| compound | symmetry | case | theory | result |
|---|---|---|---|---|
| Rb2Ni3S4 | Fmmm | at 300 K | DFT (r2SCAN) | median group velocity of heat-carrying phonons along the direction of lowest thermal conductivity 1.2 km s⁻¹; median relaxation time of heat-carrying phonons along the lowest-κ direction 13 ps |
| CaCuZnAl | R3m, rhombohedral | - | DFT (r2SCAN) | computed VBM–CBM gap 0.00 eV |
| Mg2TiO3 | P-3m1, trigonal | - | r²SCAN+U | magnetic moment per atom 0.00 μB per atom |
| Ag2SiS3 | C2/c, monoclinic | - | DFT (r2SCAN) | static dielectric constant κ 13.4 |